| Formula | Symmetry | Method | Volume of the conventional unit cell [Å³] | Number of formula units Z |
|---|---|---|---|---|
| La2TaNbN4 | P-6m2 | DFT (PBE) | 107.7 | 1 |